DFT results

formula; symmetry; theory; average distance from Bi to its 3 nearest neighbors [Å]
MgBi2O4; C2/m; DFT (r2SCAN); 2.180